Computed values

Task: estimate the r²SCAN result for silver(II) sulphate (AgSO4) (Pnma, no. 62).
Answer: mean electron mass 2.50 m_e